Simulation summary

| Compound | Symmetry | Functional | Constant-volume specific heat (Cv, 298 K) [J/g·K] |
|---|---|---|---|
| tetragonal Cu₆TaNbS₈ | P4̄m2, tetragonal | DFT-r2SCAN | 0.395 |